Calculated properties

Q: What does DFT-r2SCAN give for Se at an interstitial site in triclinic Ag4Zn3Al2 in P-1 (remark: with the framework broken)?
A: The binding energy for single-Se insertion is -1.94 eV.